formula, space group, method, lightness (L*), colour parameter a*, colour coordinate b*, chroma C*
Mg4AuIn3, P4/mmm, r2SCAN, 94, -2, 5, 6